Calculated properties

BaLaO (space group P4/nmm) was studied in r2SCAN+rVV10, where its cohesive energy per atom equals 5.14 eV atom⁻¹ and its ρ_calc equals 4.21 g/cm³.

Within r2SCAN with spin–orbit coupling, free carriers (electrons) in perovskite strontium tantalum oxynitride (remark: The undoped crystal's own electrons and holes change the coefficient by 10 μV/K or more up to 10¹⁸ per cm³ at 900 K, and the second set's often at heavier doping and lower temperature too. Those values hang on the gap, and on giving electrons and holes the same relaxation time. r2SCAN usually makes a gap too narrow. HSE06 gives these bands a gap of 1.94 eV) is found to have a thermoelectric power at 300 K and a carrier density of 1e+18 cm⁻³ of -471 uV/K, a thermoelectric power at 300 K and a carrier density of 1e+19 cm⁻³ of -288 uV/K, a thermoelectric power at 300 K and a carrier density of 1e+20 cm⁻³ of -165 uV/K and a thermoelectric power at 300 K and a carrier density of 1e+21 cm⁻³ of -58 uV/K.

Within r2SCAN+rVV10 with HSE06 band edges, the Hf₃Al₃C₅(0001)/CaS(100) interface (remark: this method failed a lab check: a barrier's change between two metals on one substrate) is found to have an n-type Schottky barrier height of 0.257 eV and a p-type Schottky barrier height of 3.14 eV.

half-Heusler TaIrGe (under biaxial strain of +1% in the (110) plane) was studied in GGA-PBEsol, where its softest optical mode frequency at q = 0 (negative if unstable) equals 174.6 cm-1, its mean clamped-ion dielectric constant equals 18.55 and its orientationally averaged refractive index in the long-wavelength limit equals 4.307.